Computed values

Q: What does r²SCAN+rVV10 give for Na3TcBr7 [Cm, no. 8]?
A: The volume is 28.4 Å³/atom.

Task: estimate the PET-OMat-S+D3(BJ) (machine-learned potential) result for MgZn2S3 [P63mc, no. 186].
Answer: volume 20.4 Å³/atom

Task: estimate the DFT-r2SCAN result for Ni3Pd13 [Amm2, no. 38].
Answer: volume 14.3 Å³/atom

Task: estimate the PET-OMat-S (machine-learned potential) result for YNiGe [P63/mmc, no. 194].
Answer: volume 18.3 Å³/atom

Q: What does DFT-r2SCAN give for Mg2Rh2AgZn5 [P4/mbm, no. 127]?
A: The volume is 15.8 Å³/atom.

Q: What does DFT-r2SCAN give for Ga7P2Bi3Sb2 [R3m, no. 160]?
A: The volume is 27.6 Å³/atom.

Q: What does WC give for Zr4CO3 [P2/m]?
A: The volume is 12.2 Å³/atom.

Q: What does r²SCAN+rVV10 give for Ga2BiAs [I-42d]?
A: The volume is 26.6 Å³/atom.